Calculated properties

We ran HSE06 on Cs<sub>2</sub>InBr<sub>5</sub> in P4/mmm, No. 123 and found that its volume of the conventional unit cell (Z = 1) is 342.5 Å³ and its volume per atom is 42.81 Å³.
We ran HSE06 on K<sub>2</sub>MoOF<sub>5</sub> in I4mm, No. 107 and found that its cell volume (18 atoms) is 315.5 Å³.
We ran rMS-RPBEl on BaSrS<sub>2</sub>O<sub>6</sub> in R-3, No. 148 and found that its conventional cell volume (hexagonal axes) is 545.5 Å³, its number of formula units Z is 3 and its volume per atom is 18.18 Å³.
When MoCrB<sub>4</sub> in P6/mmm, No. 191 is calculated with SevenNet-l3i5 (machine-learned potential), the cell volume V is 49.26 Å³ and the number of atoms in the cell is 6.